In3Al3P2Sb4 [P3m1, No. 156] by DFT-PBEsol => volume of the unit cell 344.0 Å³, number of atoms in the cell 12
KHP2O6 [R32, No. 155] by MACE-MPA-0 (machine-learned potential) => unit-cell volume (hexagonal axes, Z = 3) 248.8 Å³, volume per atom 8.294 Å³
Pb4Te3Se [Pm-3m, No. 221] by rMS-RPBEl => unit cell volume 268.3 Å³, number of formula units Z 1, volume per atom 33.53 Å³
ScAgSn [P-62m, No. 189] by DFT-r2SCAN => unit cell volume (Z = 3) 191.8 Å³
C16H14N4NiO6S4 [P-1, No. 2] by r2SCAN+rVV10 => unit cell volume 489.1 Å³, number of atoms in the cell 45
LaCuMnSe3 [P21/m] by DFT-r2SCAN => unit cell volume 273.1 Å³, number of formula units Z 2
In4PBiSb2 [R3m, No. 160] by DFT-r2SCAN => volume of the unit cell (hexagonal axes) 804.7 Å³, number of formula units Z 3, volume per atom 33.53 Å³
MgCd5Se6 [P3m1, No. 156] by PET-OMAD-S+D3(BJ) (machine-learned potential) => unit cell volume (Z = 1) 323.2 Å³
AuInTe2 [R3m, No. 160] by PET-OMat-S (machine-learned potential) => cell volume (hexagonal axes) 418.6 Å³, number of formula units Z 3, volume per atom 34.88 Å³
Fe4CoAl5 [P4/mmm, No. 123] by N12 => volume of the unit cell 113.5 Å³, number of formula units Z 1
Ta2O5 [Pmmn, No. 59] by MACE-MPA-0 (machine-learned potential) => volume of the conventional unit cell (14 atoms) 198.8 Å³
MgWMo2Se6 [P-1, No. 2] by r2SCAN+rVV10 => cell volume (Z = 4) 816.4 Å³
HfMnP [P-62m, No. 189] by DFT-r2SCAN => unit cell volume 130.0 Å³, number of atoms in the cell 9
ZrNiSi2 [P4mm, No. 99] by PET-OMat-S (machine-learned potential) => conventional cell volume 60.80 Å³, number of formula units Z 1
MgMn4Te5 [P63/mmc, No. 194] by r2SCAN+rVV10 => cell volume (20 atoms) 491.0 Å³, volume per atom 24.55 Å³
alpha-KNO3 [Pnma] by revPBE+D3 => volume of the unit cell 333.2 Å³, number of formula units Z 4
Sr3P4 [Fdd2] by DFT-r2SCAN => unit cell volume 1464 Å³, number of formula units Z 8, volume per atom 26.15 Å³
Cs2Ta2W9S22 [Amm2, No. 38] by optB88-vdW => cell volume V 1770 Å³, number of formula units Z 2, volume per atom 25.28 Å³
MgHg4Zn2S7 [Imm2, No. 44] by SevenNet-l3i5+D3(BJ) (machine-learned potential) => conventional cell volume (Z = 2) 657.1 Å³
PaIr3 [Pm-3m] by DFT-r2SCAN => cell volume V (Z = 1) 67.08 Å³
rhombohedral BaTiO3 [R3m] by PET-MAD-S 1.6 (machine-learned potential) => conventional cell volume (hexagonal axes) 195.6 Å³, number of atoms in the cell 15
MgBe3Se4 [Pmn21, No. 31] by r2SCAN+rVV10 => volume of the conventional unit cell 306.4 Å³, number of atoms in the cell 16
Mo6Fe11C5 [C2/m] by DFT-r2SCAN => unit cell volume 491.9 Å³, number of formula units Z 2, volume per atom 11.18 Å³
AuInSn [Pmn21] by DFT-HSE06 => cell volume 146.1 Å³, number of atoms in the cell 6, volume per atom 24.35 Å³
Ni5Al3Si7 [C2, No. 5] by DFT-r2SCAN => conventional cell volume (Z = 2) 399.9 Å³
Pb2Mn2PAs [Pmm2, No. 25] by DFT-PBE => cell volume V (6 atoms) 126.4 Å³
V2Ga2Al7 [C2/m] by DFT-r2SCAN => unit cell volume (Z = 2) 341.2 Å³
Cd5Ga3 [Pmmm] by DFT-PBEsol => unit cell volume (8 atoms) 160.4 Å³
Tl4PbPu3O12 [Im-3m, No. 229] by r2SCAN+U => unit cell volume 661.6 Å³, number of atoms in the cell 40
YCuOSe [R-3m, No. 166] by r2SCAN+rVV10 => conventional cell volume (hexagonal axes) 396.0 Å³, number of formula units Z 6
LiScPdNi [F-43m, No. 216] by DFT-r2SCAN => cell volume 235.7 Å³, number of atoms in the cell 16
HfGeSi2O8 [Immm] by MACE-MPA-0 (machine-learned potential) => cell volume (24 atoms) 229.1 Å³